[r2SCAN+rVV10] CrMnRb₂S₄ (Fddd, No. 70), at 300 K: cubic anharmonic force as a percentage of the harmonic force at classical thermal displacements = 21, four-phonon percentage of the total scattering rate of heat-carrying phonons = 17, percentage of lattice thermal conductivity from wave-like tunnelling = 14
[r2SCAN+U] CrInO₆W (P3̄1c, No. 163): electron effective mass = 1.20 m_0